Simulation summary

We ran DFT-r2SCAN on Gd2ZnTiO6 [P21/c] and found that its lattice vibrational free energy at 50 K is 59 meV atom⁻¹, its lattice vibrational free energy at 100 K is 57 meV atom⁻¹, its lattice vibrational free energy at 200 K is 47 meV atom⁻¹, its lattice vibrational free energy at 298 K is 28 meV atom⁻¹, its lattice vibrational free energy at 600 K is -65 meV atom⁻¹ and its lattice vibrational free energy at 1000 K is -246 meV atom⁻¹.

When silver cobaltite (AgCoO$_2$) [P6$_3$/mmc, hexagonal] is calculated with r2SCAN+U, the lattice vibrational free energy at 50 K is 72 meV atom⁻¹, the lattice vibrational free energy at 100 K is 71 meV atom⁻¹, the lattice vibrational free energy at 200 K is 63 meV atom⁻¹, the lattice vibrational free energy at 298 K is 48 meV atom⁻¹, the lattice vibrational free energy at 600 K is -33 meV atom⁻¹ and the lattice vibrational free energy at 1000 K is -195 meV atom⁻¹.

When SrLaAgS$_3$ [P2$_1$/m, monoclinic] is calculated with r2SCAN+rVV10, the lattice vibrational free energy at 50 K is 28 meV atom⁻¹, the lattice vibrational free energy at 100 K is 24 meV atom⁻¹, the lattice vibrational free energy at 200 K is 2 meV atom⁻¹, the lattice vibrational free energy at 298 K is -30 meV atom⁻¹, the lattice vibrational free energy at 600 K is -172 meV atom⁻¹ and the lattice vibrational free energy at 1000 K is -420 meV atom⁻¹.

When Ti2Si [P-62m] is calculated with DFT-r2SCAN, the lattice vibrational free energy at 50 K is 49 meV atom⁻¹, the lattice vibrational free energy at 100 K is 48 meV atom⁻¹, the lattice vibrational free energy at 200 K is 38 meV atom⁻¹, the lattice vibrational free energy at 298 K is 20 meV atom⁻¹, the lattice vibrational free energy at 600 K is -77 meV atom⁻¹ and the lattice vibrational free energy at 1000 K is -264 meV atom⁻¹.

When YZnAsO [R$\bar{3}$m, rhombohedral] is calculated with DFT-r2SCAN, the lattice vibrational free energy at 50 K is 39 meV atom⁻¹, the lattice vibrational free energy at 100 K is 36 meV atom⁻¹, the lattice vibrational free energy at 200 K is 21 meV atom⁻¹, the lattice vibrational free energy at 298 K is -5 meV atom⁻¹, the lattice vibrational free energy at 600 K is -125 meV atom⁻¹ and the lattice vibrational free energy at 1000 K is -343 meV atom⁻¹.

We ran DFT-r2SCAN on hcp Hf [P63/mmc] and found that its lattice vibrational free energy at 50 K is 19 meV atom⁻¹, its lattice vibrational free energy at 100 K is 13 meV atom⁻¹, its lattice vibrational free energy at 200 K is -15 meV atom⁻¹, its lattice vibrational free energy at 298 K is -54 meV atom⁻¹, its lattice vibrational free energy at 600 K is -218 meV atom⁻¹ and its lattice vibrational free energy at 1000 K is -496 meV atom⁻¹.

When TiTa$_2$C$_3$ [Immm, orthorhombic] is calculated with DFT-r2SCAN, the lattice vibrational free energy at 50 K is 74 meV atom⁻¹, the lattice vibrational free energy at 100 K is 72 meV atom⁻¹, the lattice vibrational free energy at 200 K is 64 meV atom⁻¹, the lattice vibrational free energy at 298 K is 48 meV atom⁻¹, the lattice vibrational free energy at 600 K is -32 meV atom⁻¹ and the lattice vibrational free energy at 1000 K is -194 meV atom⁻¹.

When BaBiSbO6 [P-31c] is calculated with DFT-r2SCAN, the lattice vibrational free energy at 50 K is 62 meV atom⁻¹, the lattice vibrational free energy at 100 K is 59 meV atom⁻¹, the lattice vibrational free energy at 200 K is 47 meV atom⁻¹, the lattice vibrational free energy at 298 K is 28 meV atom⁻¹, the lattice vibrational free energy at 600 K is -69 meV atom⁻¹ and the lattice vibrational free energy at 1000 K is -253 meV atom⁻¹.

When γ-sodium ferrite is calculated with r2SCAN+U, the lattice vibrational free energy at 50 K is 60 meV atom⁻¹, the lattice vibrational free energy at 100 K is 58 meV atom⁻¹, the lattice vibrational free energy at 200 K is 47 meV atom⁻¹, the lattice vibrational free energy at 298 K is 28 meV atom⁻¹, the lattice vibrational free energy at 600 K is -67 meV atom⁻¹ and the lattice vibrational free energy at 1000 K is -249 meV atom⁻¹.

When EuMnSbF [P4/nmm] is calculated with DFT-r2SCAN, the lattice vibrational free energy at 50 K is 27 meV atom⁻¹, the lattice vibrational free energy at 100 K is 22 meV atom⁻¹, the lattice vibrational free energy at 200 K is -1 meV atom⁻¹, the lattice vibrational free energy at 298 K is -34 meV atom⁻¹, the lattice vibrational free energy at 600 K is -181 meV atom⁻¹ and the lattice vibrational free energy at 1000 K is -434 meV atom⁻¹.

We ran r2SCAN+rVV10 on zinc telluride (ZnTe) [P6$_3$mc, hexagonal] and found that its lattice vibrational free energy at 50 K is 23 meV atom⁻¹, its lattice vibrational free energy at 100 K is 16 meV atom⁻¹, its lattice vibrational free energy at 200 K is -9 meV atom⁻¹, its lattice vibrational free energy at 298 K is -46 meV atom⁻¹, its lattice vibrational free energy at 600 K is -204 meV atom⁻¹ and its lattice vibrational free energy at 1000 K is -473 meV atom⁻¹.

We ran r2SCAN+U on Ni4Nb2O9 [Pbcn] and found that its lattice vibrational free energy at 50 K is 67 meV atom⁻¹, its lattice vibrational free energy at 100 K is 66 meV atom⁻¹, its lattice vibrational free energy at 200 K is 58 meV atom⁻¹, its lattice vibrational free energy at 298 K is 43 meV atom⁻¹, its lattice vibrational free energy at 600 K is -39 meV atom⁻¹ and its lattice vibrational free energy at 1000 K is -204 meV atom⁻¹.

When CaLu2O4 [Fd-3m] is calculated with DFT-r2SCAN, the lattice vibrational free energy at 50 K is 56 meV atom⁻¹, the lattice vibrational free energy at 100 K is 54 meV atom⁻¹, the lattice vibrational free energy at 200 K is 44 meV atom⁻¹, the lattice vibrational free energy at 298 K is 25 meV atom⁻¹, the lattice vibrational free energy at 600 K is -71 meV atom⁻¹ and the lattice vibrational free energy at 1000 K is -254 meV atom⁻¹.

We ran DFT-r2SCAN on YHSe [P$\bar{6}$m2, hexagonal] and found that its lattice vibrational free energy at 50 K is 82 meV atom⁻¹, its lattice vibrational free energy at 100 K is 80 meV atom⁻¹, its lattice vibrational free energy at 200 K is 67 meV atom⁻¹, its lattice vibrational free energy at 298 K is 48 meV atom⁻¹, its lattice vibrational free energy at 600 K is -46 meV atom⁻¹ and its lattice vibrational free energy at 1000 K is -223 meV atom⁻¹.

We ran r2SCAN+rVV10 on W$_2$SeS$_3$ [Pm, monoclinic] and found that its lattice vibrational free energy at 50 K is 48 meV atom⁻¹, its lattice vibrational free energy at 100 K is 46 meV atom⁻¹, its lattice vibrational free energy at 200 K is 34 meV atom⁻¹, its lattice vibrational free energy at 298 K is 13 meV atom⁻¹, its lattice vibrational free energy at 600 K is -90 meV atom⁻¹ and its lattice vibrational free energy at 1000 K is -286 meV atom⁻¹.

When CaPdSeO$_6$ [P312, trigonal] is calculated with DFT-r2SCAN, the lattice vibrational free energy at 50 K is 76 meV atom⁻¹, the lattice vibrational free energy at 100 K is 75 meV atom⁻¹, the lattice vibrational free energy at 200 K is 69 meV atom⁻¹, the lattice vibrational free energy at 298 K is 56 meV atom⁻¹, the lattice vibrational free energy at 600 K is -19 meV atom⁻¹ and the lattice vibrational free energy at 1000 K is -171 meV atom⁻¹.